| compound | space group | system | theory | remark | result |
|---|---|---|---|---|---|
| Zr5GeSb2 | I4/mcm, #140 | - | r2SCAN | - | states at the Fermi level per eV per atom of its element (Zr 4d) 0.81; states at the Fermi level per eV per atom of its element (Ge 4s) 0.006; states at the Fermi level per eV per atom of its element (Ge 4p) 0.10; states at the Fermi level per eV per atom of its element (Sb 5s) 0.008; states at the Fermi level per eV per atom of its element (Sb 5p) 0.080 |
| VTlBa2O6 | Fm-3m, #225 | - | r2SCAN | doubtful: two programs disagree under PBEsol | lowest optical phonon at the zone centre (negative if imaginary) 27.84 cm⁻¹ |
| cubic yttria | Ia-3, #206 | defect pair of F on the O site and Ge on the Y site | HSE06 | some electrons of F_O–Ge_Y(-4) may be the host's own; the host may rearrange around F_O–Ge_Y(-4); some electrons of Ge_Y(-3) may be the host's own | binding energy (positive if they attract) (F_O(-1) + Ge_Y(-3) → F_O–Ge_Y(-4)) 0.87 eV |
| SnCs2I5Cl | I4mm, #107 | - | r2SCAN+rVV10 shifted to the HSE06 gap | - | refractive index at 589 nm (across c) 2.25; refractive index at 589 nm (along c) 2.13 |
| SnRhTm | P-62m, #189 | - | r2SCAN | - | states at the Fermi level per eV per atom of its element (Tm 5d) 0.47; states at the Fermi level per eV per atom of its element (Rh 4d) 0.48; states at the Fermi level per eV per atom of its element (Sn 5s) 0.015; states at the Fermi level per eV per atom of its element (Sn 5p) 0.51 |
| Rh6WSb | P4/mmm, #123 | - | r2SCAN | - | colour CIELAB (L*) 86; colour CIELAB (a*) 0.00; colour CIELAB (b*) 2; colour CIELAB (C*) 2 |
| HfCs2Te3 | Cmcm, #63 | - | HSE06 | - | computed band gap 1.59 eV |
| Al5CoZr | P4/mmm, #123 | - | r2SCAN | metallic, and in good metals electrons carry most of the heat | electronic thermal conductivity by Wiedemann Franz at 300 K 77 W/(m K); bulk over shear modulus 1.38; longitudinal sound speed 7.49 km/s; transverse sound speed 4.54 km/s; mean sound speed 5.02 km/s; Debye temperature 594 K; minimum lattice thermal conductivity 1.5 W/(m K) |